When Ti4MoNi [P4/mmm, no. 123] is calculated with PBEsol+DMFT, the coefficient of the T-linear term in the electronic heat capacity is 24.522 mJ/(mol K²).
When Co5Ir2 [C2/m, no. 12] is calculated with PBEsol+DMFT, the coefficient of the T-linear term in the electronic heat capacity is 46.872 mJ/(mol K²).
We ran PBEsol+DMFT on DyRu2Pb2 [I4/mmm, no. 139] and found that its coefficient of the T-linear term in the electronic heat capacity is 6.660 mJ/(mol K²).
We ran PBEsol+DMFT on the (10-11) surface of Ir3Co2 [R-3m] (6.9 Å film) and found that its coefficient of the T-linear term in the electronic heat capacity is 57.35 mJ/(mol K²).
When NbW2B6 [R-3m, no. 166] is calculated with PBEsol+DMFT, the coefficient of the T-linear term in the electronic heat capacity is 7.056 mJ/(mol K²).
We ran PBEsol+DMFT on Mn2FeCoC4 [I-4, no. 82] and found that its coefficient of the T-linear term in the electronic heat capacity is 35.016 mJ/(mol K²).
We ran PBEsol+DMFT on Pt3AlNi4 [Pmm2, no. 25] and found that its coefficient of the T-linear term in the electronic heat capacity is 68.688 mJ/(mol K²).
When SrMoAsO2 [P4/mmm, no. 123] is calculated with PBEsol+DMFT, the coefficient of the T-linear term in the electronic heat capacity is 5.490 mJ/(mol K²).